Computed values

r²SCAN+rVV10 with HSE06 band edges run on TiO₂(100) [P4₂/mnm] grown on GeTe(100) [Fm3̄m] finished: VBO (TiO₂ − GeTe) = -3.28 eV, CBO (TiO₂ − GeTe) = -0.185 eV
band alignment in G0W0 (on r²SCAN's bands) run on SrHf(BO3)2 (R-3), (01-12) surface finished: G0W0 ionization potential of the most stable surface = 9.42 eV, EA (G0W0, most stable surface) = 1.13 eV